Calculated properties

Within r2SCAN+U and HSE06, ScVO$_3$ (Pnma) is found to have a highest polar longitudinal optical phonon frequency of 780 1/cm.
PtN2 (Pa-3) was studied in r²SCAN, where its highest polar longitudinal optical phonon frequency equals 654 1/cm.
CoMnS$_2$ (P$\bar{4}$m2) was studied in r2SCAN+U+rVV10 and HSE06, where its highest polar longitudinal optical phonon frequency equals 354 1/cm.
KVOF$_4$ (P2$_1$/c) was studied in r²SCAN, where its highest polar longitudinal optical phonon frequency equals 1100 1/cm.
Ba$_3$Hf$_2$MoO$_9$ (C2/m) was studied in r2SCAN+U and HSE06, where its highest polar longitudinal optical phonon frequency equals 798 1/cm.
C5H6BiCl4N (Cc) was studied in r2SCAN and r2SCAN+rVV10, where its highest polar longitudinal optical phonon frequency equals 3378 1/cm.
Lu(OH)$_2$Cl (P2$_1$/m) was studied in r2SCAN and r2SCAN+rVV10, where its highest polar longitudinal optical phonon frequency equals 3713 1/cm.
Within r2SCAN and r2SCAN+rVV10, Rb2Te2 (P-62m) is found to have a highest polar longitudinal optical phonon frequency of 112 1/cm.
Within r²SCAN, raspite-type lead tungsten oxide is found to have a highest polar longitudinal optical phonon frequency of 902 1/cm.
nickel(II) antimonate (P4$_2$/mnm) was studied in r2SCAN+U and HSE06, where its highest polar longitudinal optical phonon frequency equals 792 1/cm.
rhodonite (manganese(II) metasilicate) was studied in r2SCAN+U and HSE06, where its highest polar longitudinal optical phonon frequency equals 1152 1/cm.
TaMnFeGe (F$\bar{4}$3m) was studied in r²SCAN, where its highest polar longitudinal optical phonon frequency equals 348 1/cm.
SnTe$_3$O$_8$ (Ia$\bar{3}$) was studied in r²SCAN, where its highest polar longitudinal optical phonon frequency equals 813 1/cm.
Within r2SCAN and r2SCAN+rVV10, AgIn$_5$Te$_4$Se$_4$ (P$\bar{4}$2m) is found to have a highest polar longitudinal optical phonon frequency of 214 1/cm.
LiYMo$_3$O$_8$ (P3m1) was studied in r2SCAN+U and HSE06, where its highest polar longitudinal optical phonon frequency equals 821 1/cm.
Within r²SCAN, BOYS (R$\bar{3}$) is found to have a highest polar longitudinal optical phonon frequency of 1355 1/cm.
Within r2SCAN and r2SCAN+rVV10, CuInSnSe$_4$ (I$\bar{4}$) is found to have a highest polar longitudinal optical phonon frequency of 238 1/cm.
Within r²SCAN, Ti$_2$O(PO$_4$)$_2$ (P$\bar{1}$) is found to have a highest polar longitudinal optical phonon frequency of 1229 1/cm.
Within r2SCAN+U and HSE06, Sr$_3$YCr$_2$O$_8$ (P1) is found to have a highest polar longitudinal optical phonon frequency of 797 1/cm.
Within r2SCAN+U and HSE06, NiPdF$_6$ (R$\bar{3}$) is found to have a highest polar longitudinal optical phonon frequency of 652 1/cm.
Within r²SCAN, LaEr$_3$S$_6$ (P2$_1$/m) is found to have a highest polar longitudinal optical phonon frequency of 348 1/cm.
Gd$_3$Bi$_5$O$_{12}$ (I$\bar{4}$3m) was studied in r2SCAN and HSE06, where its highest polar longitudinal optical phonon frequency equals 647 1/cm.
Ba3Sc2O5F2 (I4/mmm) was studied in r²SCAN, where its highest polar longitudinal optical phonon frequency equals 747 1/cm.
Sr2InF7 (P21/c) was studied in r²SCAN, where its highest polar longitudinal optical phonon frequency equals 481 1/cm.
Within r2SCAN and HSE06, monoclinic copper difluoride (P2$_1$/c) is found to have a highest polar longitudinal optical phonon frequency of 620 1/cm.
Y$_3$ScO$_6$ (R$\bar{3}$) was studied in r²SCAN, where its highest polar longitudinal optical phonon frequency equals 652 1/cm.
Within r²SCAN, tetrapotassium orthosilicate (P2$_1$/c) is found to have a highest polar longitudinal optical phonon frequency of 919 1/cm.
Within r2SCAN+U and HSE06, MnInGaO4 (Imma) is found to have a highest polar longitudinal optical phonon frequency of 667 1/cm.
Within r2SCAN+U and HSE06, KMoO(PO4)Cl (P4/nmm) (remark: has imaginary modes) is found to have a highest polar longitudinal optical phonon frequency of 1178 1/cm.
Within r²SCAN, TlZnAsO4 (P21) is found to have a highest polar longitudinal optical phonon frequency of 881 1/cm.
Within r2SCAN and r2SCAN+rVV10, Ge$_4$Se$_3$S (P$\bar{1}$) is found to have a highest polar longitudinal optical phonon frequency of 294 1/cm.
Within r2SCAN and r2SCAN+rVV10, orthorhombic perovskite caesium calcium iodide is found to have a highest polar longitudinal optical phonon frequency of 204 1/cm.